Simulation summary

Al8P2S9 [C2] by the study of doping limits (r2SCAN, against HSE06's band edges) => E_F − E_V at the p-type doping limit 0.99 eV, n-type Fermi-level pinning position below the conduction band edge 0.37 eV